vdW-DF-cx predicts that orthorhombic CaCu4Zn (space group Cmmm) has a unit cell volume of 181.5 Å³, a number of atoms in the cell of 12 and a volume per atom of 15.12 Å³.

r2SCAN predicts that Sc2ZrAgO (space group P4/mmm) has a conventional cell volume of 85.30 Å³, a number of formula units Z of 1 and a volume per atom of 17.06 Å³.

PBE predicts that tetragonal Ag2KPS4 (space group I-42m) has a cell volume (16 atoms) of 374.9 Å³.

r2SCAN predicts that Ca2PbSnTe4 (space group P4/mmm) has a volume of the conventional unit cell of 265.7 Å³, a number of atoms in the cell of 8 and a volume per atom of 33.21 Å³.

PBE predicts that zinc-blende SeZn (space group F-43m) has a cell volume V (8 atoms) of 188.9 Å³.

r2SCAN gives monoclinic BiCdClO2 (space group P21/m) a cell volume of 190.1 Å³ and a number of atoms in the cell of 10.

OFR2 gives tetragonal CoSi3Ta8 (space group P422) a unit cell volume (Z = 1) of 188.6 Å³.

r2SCAN predicts that orthorhombic Cu3Ni3Sn2 (space group Pmmm) has a cell volume V (Z = 1) of 105.5 Å³ and a volume per atom of 13.18 Å³.

r2SCANh gives orthorhombic CdGa2GeN4 (space group Pmn21) a unit cell volume (16 atoms) of 193.8 Å³ and a volume per atom of 12.11 Å³.

rev-vdW-DF2 gives Sn2S3Se (space group Cm) a cell volume (12 atoms) of 286.4 Å³.

r2SCAN+rVV10 predicts that trigonal LiNOTi (space group P-3m1) has a volume of the unit cell of 80.72 Å³ and a number of formula units Z of 2.

PBEsol gives CsCl-type RhTi a volume of the unit cell of 28.92 Å³, a number of atoms in the cell of 2 and a volume per atom of 14.46 Å³.

r2SCAN gives monoclinic HfMo2O5 (space group Cc) a cell volume V of 1838 Å³ and a number of formula units Z of 20.

MACE-MPA-0+D3(BJ) (machine-learned potential) predicts that hexagonal GaInS6Y2 (space group P-6m2) has a cell volume V of 233.6 Å³ and a number of formula units Z of 1.

PBEsol predicts that orthorhombic CoPt3Rh2 (space group Cmmm) has a unit cell volume (12 atoms) of 167.4 Å³.

PET-OMat-S (machine-learned potential) predicts that KTlMnSnI6 (space group R3) has a cell volume (hexagonal axes, Z = 3) of 1258 Å³.

HSE06 gives tetragonal Dy2O2Te (space group I4/mmm) a conventional cell volume of 190.3 Å³, a number of atoms in the cell of 10 and a volume per atom of 19.03 Å³.

PET-MAD-S 1.6 (machine-learned potential) gives tetragonal Hf3MgN4 (space group I4/mmm) a volume of the conventional unit cell of 180.5 Å³ and a number of atoms in the cell of 16.

r2SCAN gives tetragonal HHfIr3 (space group P4/mmm) a volume of the unit cell of 63.45 Å³, a number of formula units Z of 1 and a volume per atom of 12.69 Å³.

PET-OMat-S (machine-learned potential) predicts that tetragonal GeTiV (space group P4/nmm) has a cell volume V (Z = 2) of 91.31 Å³.

r2SCAN+rVV10 gives Sr2AuTe (space group Cmcm) a volume of the unit cell of 533.8 Å³ and a number of formula units Z of 4.

PBEsol predicts that tetragonal AlCuIrZr (space group P4/nmm) has a cell volume V (Z = 2) of 123.1 Å³.

r2SCAN predicts that hexagonal N3ScTi2 (space group P63/mmc) has a volume of the conventional unit cell (12 atoms) of 121.7 Å³ and a volume per atom of 10.14 Å³.

PBEsol gives CoV (space group P4/mmm) a volume of the unit cell (2 atoms) of 22.51 Å³.

PET-OMat-S (machine-learned potential) predicts that orthorhombic FePt (space group Pmma) has a cell volume V (Z = 2) of 56.06 Å³.

PBEsol predicts that orthorhombic Al8AsSb7 (space group Fmm2) has a cell volume V of 1821 Å³, a number of atoms in the cell of 64 and a volume per atom of 28.46 Å³.

HSE06 gives triclinic Hf3Lu4O12 (space group P-1) a unit-cell volume of 241.5 Å³ and a number of formula units Z of 1.

r2SCAN+U gives monoclinic CoO3Si (space group C2/c) a unit cell volume (40 atoms) of 415.2 Å³.

r2SCAN gives MgO (space group P63/mmc) a cell volume V (20 atoms) of 186.4 Å³.

PBEsol gives monoclinic Al4As3CdSbSe (space group Pm) a unit cell volume of 500.6 Å³ and a number of formula units Z of 2.

r2SCAN+rVV10 predicts that copper metaborate B2CuO4 has a unit cell volume (84 atoms) of 736.7 Å³.

r2SCAN gives cubic Ba2C3 (space group I-43d) a unit cell volume (40 atoms) of 872.4 Å³ and a volume per atom of 21.81 Å³.